Q: What does r²SCAN+rVV10 give for orthorhombic PdVTe2 (space group No. 53)?
A: The plasma frequency is 1.05 eV, the rms Fermi velocity is 1.86 ×10⁵ m/s, the resistivity times mean free path is 90.8 ×10⁻¹⁶ Ω m², the lowest plasma frequency is 0.92 eV, the highest plasma frequency is 1.16 eV and the resistivity times mean free path along best axis is 70.0 ×10⁻¹⁶ Ω m².

Task: estimate the PBEsol result for tetragonal Fe4Ni2GaPb (space group No. 115).
Answer: net moment 1.19 μB per atom

Task: estimate the r²SCAN result for CaBiRuO6 (space group P-31c) (at 600 K).
Answer: frequency below which heat is carried in 100 nm grains (50%) 64 cm-1 and frequency below which heat is carried in 100 nm grains (90%) 193 cm-1

Q: What does r²SCAN+U give for trigonal CoRuAsO6 (space group No. 163)?
A: The nearest neighbours (As–O) is 1.84 Å, the nearest neighbours (Ru–O) is 1.94 Å and the nearest neighbours (Co–O) is 2.13 Å.

Task: estimate the r²SCAN result for orthorhombic ZrVMo14 (space group No. 65).
Answer: nearest neighbours (Mo–Mo) 2.69 Å, nearest neighbours (V–Mo) 2.74 Å and nearest neighbours (Zr–Mo) 2.74 Å

Q: What does r²SCAN shifted to the HSE06 gap give for triclinic Ca10AlTi8NbSi10O50 (space group No. 2)?
A: The refractive index at long wavelengths is 1.92, the electronic permittivity is 3.69, the refractive index at 589 nm is 1.96, the birefringence at long wavelengths is 0.144, the birefringence at 589 nm is 0.166 and the Abbe number is 29.

Q: What does PET-OMat-S (machine-learned potential) give for Ni6In2C (space group Fm-3m)?
A: The energy of formation is -0.13 eV per atom.

Q: What does r²SCAN+U give for orthorhombic MnIn2TeO8 (space group No. 65)?
A: The quadrupole coupling size (In) is 210 MHz, the highest NQR line (In) is 35.0 MHz, the field gradient Vzz (Te) is 5.96 ×10²¹ V/m² and the field gradient's asymmetry (Te) is 0.00.

Task: estimate the PET-OMat-S (machine-learned potential) result for PdAg2Sn4 (space group C2/m).
Answer: volume 23.2 Å³ per atom

Task: estimate the r²SCAN result for monoclinic NiPdAs6 (space group No. 12).
Answer: nearest neighbours (Ni–As) 2.40 Å and nearest neighbours (Pd–As) 2.49 Å

Q: What does r²SCAN+rVV10 with HSE06 band edges give for tetragonal AgLaOS(001) deposited on tetragonal NaMgAs(001)?
A: The valence offset (film less substrate) is -0.18 eV and the conduction offset (film less substrate) is 0.45 eV.

Task: estimate the HSE06 result for O(i) in La2Hf2O7 glass (⟨…⟩ over sites) (remark: this method missed its lab check; a learned potential made the glass; only 3 of 6 sites gave a value).
Answer: vertical level above valence band (charge -2 to -1) 0.29 eV and vertical level below conduction band (charge -2 to -1) 5.10 eV

Task: estimate the r²SCAN+rVV10 result for orthorhombic La3ZnO (space group No. 63).
Answer: permittivity at 633 nm (ε1) -12 and permittivity at 633 nm (ε2) 17

Task: estimate the r²SCAN+rVV10 result for the tetragonal Ti5Te4(110)/cubic RbI(100) interface.
Answer: shortest distance across 3.13 Å and interface dipole 0.804 eV

Task: estimate the r²SCAN result for Ti10Sb6P (space group P-31m).
Answer: volume 18.1 Å³ per atom

Q: What does r²SCAN+rVV10 give for triclinic C16H28Cu4I4N4O2S2 (space group No. 2)?
A: The elastic constant (C44) is 5.5 GPa, the elastic constant (C55) is 9.8 GPa, the elastic constant (C66) is 5.4 GPa, the elastic constant (C14) is -1.0 GPa, the elastic constant (C15) is 2.3 GPa and the elastic constant (C16) is 0.3 GPa.